Formula & Symmetry & System & Functional & Remark & Result \\
\hline
tetragonal AlAgSiO4 & I-4 & - & r²SCAN & - & constant-volume specific heat capacity at 298 K 0.520 J/(g K) \\
tetragonal ordered Hg0.75Zn0.25Te & I-42m & start: HSE06 & G0W0 from HSE06 & - & lowest direct QP gap from one-shot GW starting from HSE06 0.60 eV; difference between the lowest direct and fundamental band gaps (E_dir − Eg) from G₀W₀ on top of HSE06 0.00 eV \\
SiAlOxNy glass (Si:Al = 61:39, O:N = 74:26) & - & - & r²SCAN+rVV10 & a learned potential made the glass & specific heat capacity in the harmonic approximation at 500 K 0.983 J/(g K); specific heat capacity in the harmonic approximation at 600 K 1.05 J/(g K) \\
rhombohedral SnSc2As & R-3m & - & SevenNet-0 (machine-learned potential) & - & frequency of the lowest Γ-point optical mode (negative values denote imaginary frequencies) 88.35 cm^-1 \\
orthorhombic CoCsO2 & Cmce & - & r²SCAN & - & density 4.90 g/cm³; decomposition energy (negative if stable) 5 meV per atom; cohesive energy Ec 4.20 eV atom⁻¹ \\
AcLuTe3 & Cmcm & - & r²SCAN+D3(BJ)-ATM & - & average volume per atom 34.1 Å³ per atom \\
monoclinic Ni8Fe3 & C2/m & - & r²SCAN & - & C11 336 GPa; C12 175 GPa; C13 113 GPa; C22 282 GPa; C23 174 GPa; C33 328 GPa \\
KSmS2(0001) (R-3m)/BaSnF6(11-20) (R-3) heterointerface & - & - & r²SCAN+rVV10 with HSE06 band edges & 4f levels left out & valence-band offset (KSmS2 minus BaSnF6) 7.39 eV; conduction-band offset (KSmS2 minus BaSnF6) 2.73 eV \\
tetragonal AlGaCu2Y & P4/nmm & - & r²SCAN & - & real part of the relative permittivity at 633 nm -8.1; imaginary part of the dielectric function at 633 nm 7.9 \\
tetragonal NbSrO3 & - & neutral interstitial hydrogen atom, 30-atom cell & r²SCAN & - & maximum atomic displacement in the host lattice 0.695 Å \\
monoclinic VNiO2 & P21/m & double counting: following, bands: r2scan, kelvin: 600 & r²SCAN+DMFT at 600 K & - & resistivity change with the assumed scattering rate scaled by 0.1 18 %; electronic thermal conductivity κe in the paramagnetic state at 600 K from DMFT 5.0 W m⁻¹ K⁻¹ \\
monoclinic VCoRbCl6 & C2 & - & r²SCAN+U+rVV10 & - & electron effective mass m* 12.00 m_e \\
Ru & R-3m & - & r²SCAN & - & resistivity–mean free path product along the worst axis 9.69 ×10⁻¹⁶ Ω m² \\
tetragonal indium monoxide & I4/mmm & (101) slab, O-terminated, with In beneath, from the bulk band edges & r²SCAN & - & conduction band minimum below the vacuum level 4.16 eV \\
orthorhombic SrAlO4B & Pccn & at 600 K & r²SCAN & - & percentage ratio of third-order to harmonic forces under classical thermal sampling 20; % of heat-carrying phonon scattering from 4ph processes 26; percentage of κ_lat carried by phonon coherences 48 \\
rhombohedral YLa3Sr3Te8 & R-3m & - & r²SCAN+rVV10 & - & enthalpy of formation -1.87 eV atom⁻¹ \\
thortveitite-type indium disilicate & - & p-type conduction & r²SCAN + SOC & The holes are so heavy that they may hop rather than move in bands, which the calculation assumes & thermoelectric power at 600 K and a carrier density of 1e+18 cm⁻³ 872 μV/K; thermoelectric power at 600 K and a carrier density of 1e+19 cm⁻³ 673 μV/K; thermoelectric power at 600 K and a carrier density of 1e+20 cm⁻³ 475 μV/K; thermoelectric power at 600 K and a carrier density of 1e+21 cm⁻³ 276 μV/K \\
Hf3NbN4 & I4/mmm & neutral N vacancy, N-rich & GGA-PBEsol & - & E_f 1.68 eV \\
monoclinic ZrCu2Sr2Se5 & C2/m & - & r²SCAN & - & shear modulus 27.4 GPa; E-modulus 69.9 GPa; negative ratio of transverse to axial strain 0.28; density 5.58 g/cm³; bulk modulus under hydrostatic loading 51.5 GPa; AU 0.62 \\
cubic TiTlLi3S4 & P-43m & substitutional fluorine on the sulfur site & r²SCAN+rVV10 with HSE06 band edges & - & zero-phonon line for hole capture in charge state 0 2.66 eV; relaxation energy for hole capture in charge state 0 0.50 eV; mean energy of the phonons coupled to hole capture by a centre of charge 0 45 meV; lower bound on the HR factor for hole capture at charge 0 11.0; classical barrier for nonradiative hole capture in charge state 0 2.36 eV; luminescence band maximum for radiative capture of a hole by the defect with charge 0 2.17 eV \\
rhombohedral BaPF6Cl & R3m & - & r²SCAN & - & electron effective mass m* 0.60 m_e \\
orthorhombic ordered Mg0.25Zn0.75O & Pmn21 & zinc self-interstitial, in the growth that favours it most & r²SCAN with HSE06 band edges & further charges may be stable & formation energy (charge +2, Fermi level at VBM) -2.07 eV; formation energy (charge 0, Fermi level at VBM) 4.05 eV \\
orthorhombic HfCuTlSe3 & Cmcm & - & r²SCAN + SOC & The undoped crystal's own electrons and holes change the coefficient by 10 μV/K or more up to 10¹⁸ per cm³ at 600 K and up to 10¹⁹ at 900 K, and the second set's often at heavier doping and lower temperature too. Those values hang on the gap, and on giving electrons and holes the same relaxation time. r2SCAN usually makes a gap too narrow. HSE06 gives these bands a gap of 1.19 eV & ni(600 K) 1.6e+17 cm^-3; ni(900 K) 2.9e+18 cm^-3 \\
tetragonal AuCu3Hf2 & P4mm & - & r²SCAN & - & magnetization 0.067 T; spin polarization at EF 1 % \\